DFT results

intermetallic Nb$_{3}$Mn$_{2}$Ga$_{3}$ (space group Immm)
functional: DFT-r2SCAN
resistivity × MFP, worst axis: 70.7 ×10⁻¹⁶ Ω m²

titanium vanadium oxide (TiV$_{3}$O$_{8}$) (space group Cc)
functional: r²SCAN+U
bulk elastic modulus: 170 GPa

Ca$_{2}$P$_{6}$O$_{17}$ (space group P2$_{1}$)
functional: r²SCAN+rVV10
formation energy: -2.60 eV per atom

Y3IrO (space group Cmcm)
functional: DFT-r2SCAN
electron population outside the atomic regions per formula unit: 0.09